Simulation summary

We ran r²SCAN on a chlorine dopant on a sulfur site in VCuK2S4 [#70] (1 in 16) and found that its calculated gap between the highest occupied and lowest unoccupied levels is 0.513 eV.
We ran HSE06+D3(BJ) on Cu2As2ClF9 [#1] (middle pair) (remark: not the ground state) and found that its calculated gap between the highest occupied and lowest unoccupied levels is 3.473 eV, its cell spin magnetic moment is 4 μB and its max. atomic spin moment ms is 0.840 μB.
We ran DD-PBE0 on a rhenium dopant on a vanadium site (5-fold site) in V2O5 [#2] (1 in 8) and found that its calculated gap between the highest occupied and lowest unoccupied levels is 1.270 eV, its cell spin magnetic moment is 2 μB and its max. atomic spin moment ms is 0.875 μB.
When Pt2SnSSe5 [#156] is calculated with LDA, the calculated gap between the highest occupied and lowest unoccupied levels is 0.021 eV.
When the neutral hydrogen interstitial in AlMnB [#12] (36-atom cell) is calculated with r²SCAN, the calculated gap between the highest occupied and lowest unoccupied levels is 0.000 eV.
We ran DD-RSH-CAM on the neutral oxygen vacancy (site 1 of 7) in CuGd2S2Te2O14 [#2] (42-atom cell) and found that its calculated gap between the highest occupied and lowest unoccupied levels is 6.462 eV, its cell spin magnetic moment is 30 μB and its max. atomic spin moment ms is 6.991 μB.
When Cs2GeClBr5 [#107] is calculated with RS-DDH, the calculated gap between the highest occupied and lowest unoccupied levels is 3.006 eV.
We ran N12 on a cobalt dopant on a scandium site in orthorhombic perovskite ScYO3 (1 in 8) and found that its calculated gap between the highest occupied and lowest unoccupied levels is 1.423 eV.
We ran HISS on Cs2NaMnH6 [P-3m1] and found that its calculated gap between the highest occupied and lowest unoccupied levels is 3.549 eV and its max. atomic spin moment ms is 1.769 μB.
When a neutral As vacancy (site 2 of 2) in Al3As2Sb [P63mc] (48-atom cell) is calculated with AK13, the calculated gap between the highest occupied and lowest unoccupied levels is 0.000 eV.
When a tin dopant on an indium site (site 1 of 7) in In7N2PAs4 [#44] (7.14% Sn) is calculated with PBEsol, the calculated gap between the highest occupied and lowest unoccupied levels is 0.000 eV.
When a neutral V-on-Li antisite (next to 4 Li, 4 N and 2 V) in Li7VN4 [P42/nmc] (48-atom cell) is calculated with M08-SO, the calculated gap between the highest occupied and lowest unoccupied levels is 4.929 eV.
We ran rVV10 on In7NP6 [#8] and found that its calculated gap between the highest occupied and lowest unoccupied levels is 0.000 eV.
We ran HSE06 on Al4InCuO8 [#216] and found that its calculated gap between the highest occupied and lowest unoccupied levels is 1.626 eV.
When a sulfur dopant on an arsenic site (site 2 of 3) in In8As3Sb5 [#8] (1 in 9) is calculated with LDA, the calculated gap between the highest occupied and lowest unoccupied levels is 0.000 eV.
When the neutral hydrogen vacancy (site 3 of 3) in LiH3NI [#4] (24-atom cell) is calculated with HSE06+D3(BJ), the calculated gap between the highest occupied and lowest unoccupied levels is 2.547 eV and the cell spin magnetic moment is 1 μB.
We ran r²SCAN on a hafnium dopant on a scandium site in ZrCuScSe4 [#74] (1 in 4) and found that its calculated gap between the highest occupied and lowest unoccupied levels is 0.000 eV.
When an arsenic dopant on a phosphorus site (site 2 of 3) in Al4InN2P3 [#160] (16.7% As) is calculated with vdW-DF-C09, the calculated gap between the highest occupied and lowest unoccupied levels is 0.000 eV.
When a thallium dopant on a cadmium site in HgCd2O3 [#166] (1 in 8) is calculated with PBEsol, the calculated gap between the highest occupied and lowest unoccupied levels is 0.000 eV.
We ran HISS on Ga4In2PSb5 [#156] and found that its calculated gap between the highest occupied and lowest unoccupied levels is 0.000 eV.
We ran WC on GaIn7As6Sb2 [#6] and found that its calculated gap between the highest occupied and lowest unoccupied levels is 0.000 eV.
We ran HSEsol on a chlorine dopant on a tellurium site (next to 3 As and 3 Sn) in Sn2As2Te5 [#164] (1 in 20) and found that its calculated gap between the highest occupied and lowest unoccupied levels is 0.000 eV.
We ran HSE06 on a copper dopant on a magnesium site in trirutile-type Ta2MgO6 (1 in 4) and found that its calculated gap between the highest occupied and lowest unoccupied levels is 3.311 eV, its cell spin magnetic moment is 1 μB and its max. atomic spin moment ms is 0.783 μB.